Q: What does DFT (r2SCAN) give for iridium tetrafluoride (IrF4) in P2_12_12_1?
A: The 300 K effective density of valence-band states N_V is 1.4e+21 cm^-3, the energy separation to the next valence band of the same spin is 0.00 eV and the energy separation between the spin-up and spin-down valence-band maxima is 0.20 eV.

Task: estimate the DFT (r2SCAN) result for Ce2CoTiS5 in Cmc2_1.
Answer: 300 K effective density of valence-band states N_V 2.7e+19 cm^-3, energy separation to the next valence band of the same spin 0.03 eV and energy separation between the spin-up and spin-down valence-band maxima 0.04 eV